Simulation summary

Task: estimate the SevenNet-l3i5 (machine-learned potential) result for InGaPAs [Cm].
Answer: cell volume (24 atoms) 600.8 Å³

Task: estimate the r²SCAN result for D022 titanium trialuminide.
Answer: unit-cell volume 125.3 Å³ and number of atoms in the cell 8

Task: estimate the MACE-MPA-0+D3(BJ) (machine-learned potential) result for rhombohedral diantimony triselenide.
Answer: unit cell volume (hexagonal axes, 15 atoms) 391.7 Å³

Task: estimate the PBEsol result for Y₄AlBi₅ [I4/m, #87].
Answer: conventional cell volume 594.6 Å³ and number of formula units Z 2

Task: estimate the BLYP result for pyrite-type MnSe2 [Pa-3].
Answer: volume of the conventional unit cell 277.9 Å³, number of formula units Z 4 and volume per atom 23.16 Å³

Q: What does PBEsol give for Ag₂SnSb [Fm-3m, #225]?
A: The volume of the conventional unit cell (Z = 4) is 345.2 Å³.

Task: estimate the MACE-MPA-0+D3(BJ) (machine-learned potential) result for Ge₃Zn₅O₈ [Pm, #6].
Answer: volume of the unit cell 219.6 Å³, number of atoms in the cell 16 and volume per atom 13.73 Å³

Task: estimate the r2SCAN+rVV10 result for Cu₂CdSiTe₄ [Pmm2, #25].
Answer: cell volume (Z = 1) 221.9 Å³ and volume per atom 27.74 Å³

Task: estimate the r²SCAN result for Pt₂PdSi [Cmcm, #63].
Answer: unit cell volume 236.5 Å³, number of formula units Z 4 and volume per atom 14.78 Å³

Q: What does r2SCAN+rVV10 give for CdIn4I2Br4 [P4/mnc]?
A: The unit cell volume (22 atoms) is 710.6 Å³ and the volume per atom is 32.30 Å³.

Task: estimate the r2SCAN0 result for Sr₃Y₈CrF₃₂ [P1, #1].
Answer: conventional cell volume 587.8 Å³ and number of formula units Z 1

Task: estimate the r²SCAN result for ZrFe₁₀B₃ [Fm-3m, #225].
Answer: cell volume V 1260 Å³ and number of atoms in the cell 112

Task: estimate the r2SCAN+D3(BJ)-ATM result for BiNbC2 [P63mc].
Answer: unit cell volume 154.2 Å³ and number of formula units Z 2

Task: estimate the PBEsol result for Ta₂TiFe₃As₃ [Amm2, #38].
Answer: cell volume (Z = 2) 241.6 Å³

Q: What does r²SCAN give for K3V2AsO8 [P1]?
A: The conventional cell volume is 228.1 Å³ and the number of formula units Z is 1.

Q: What does LDA give for MgSiN₂ (magnesium silicon nitride) [P3m1, #156]?
A: The unit cell volume is 42.75 Å³ and the number of formula units Z is 1.

Task: estimate the r²SCAN result for SrCaAl₄O₈ [Imm2, #44].
Answer: conventional cell volume 355.6 Å³, number of formula units Z 2 and volume per atom 12.70 Å³

Q: What does HSE06 give for SrMg₂Sb₂O₈ [P-3, #147]?
A: The volume of the unit cell (Z = 1) is 225.6 Å³.

Q: What does r²SCAN give for SrMg₅Zn₃ [Cmcm, #63]?
A: The unit cell volume is 840.6 Å³ and the number of atoms in the cell is 36.

Q: What does PBEsol give for LaPd₂As₂ [I4/mmm, #139]?
A: The volume of the unit cell is 190.2 Å³, the number of atoms in the cell is 10 and the volume per atom is 19.02 Å³.

Q: What does PET-OMat-S (machine-learned potential) give for Nb₄LiAlC₂ [P-6m2, #187]?
A: The volume of the conventional unit cell is 123.1 Å³, the number of atoms in the cell is 8 and the volume per atom is 15.39 Å³.

Q: What does r2SCAN+rVV10 give for NaNO₂ (sodium nitrite) [Imm2, #44]?
A: The unit cell volume (8 atoms) is 100.8 Å³.

Q: What does SevenNet-l3i5 (machine-learned potential) give for Pd₃Pt₃Si₂ [Pmmm, #47]?
A: The unit cell volume is 118.1 Å³ and the number of formula units Z is 1.

Q: What does PBEsol give for CsCdInBr₂Cl₄ [C2, #5]?
A: The conventional cell volume is 622.4 Å³ and the number of formula units Z is 2.

Q: What does OFR2 give for Ba₂AlNbO₆ (barium aluminum niobate) [Fm-3m, #225]?
A: The cell volume V is 500.7 Å³ and the number of formula units Z is 4.

Task: estimate the r²SCAN result for Co₂Si₃O₈ [I2₁2₁2₁, #24].
Answer: unit cell volume (52 atoms) 666.1 Å³ and volume per atom 12.81 Å³

Task: estimate the rVV10 result for PbB4O7 [Pmn21].
Answer: unit cell volume 211.9 Å³ and number of formula units Z 2

Task: estimate the PBE+U result for orthorhombic perovskite thulium orthoferrite.
Answer: volume of the conventional unit cell (Z = 4) 226.0 Å³ and volume per atom 11.30 Å³

Q: What does PET-OMat-S (machine-learned potential) give for CoV₂S₂Se₂ [Cm, #8]?
A: The conventional cell volume is 219.0 Å³, the number of formula units Z is 2 and the volume per atom is 15.64 Å³.

Q: What does r²SCAN give for pyrite-type plumbic oxide [Pa-3, #205]?
A: The unit cell volume (Z = 4) is 154.6 Å³.

Task: estimate the r2SCAN+rVV10 result for CrSeBr (chromium selenide bromide) [I4₁md, #109].
Answer: unit cell volume (24 atoms) 550.6 Å³ and volume per atom 22.94 Å³

Q: What does MACE-MPA-0 (machine-learned potential) give for MnP-type platinum monosilicide?
A: The unit-cell volume is 121.4 Å³ and the number of atoms in the cell is 8.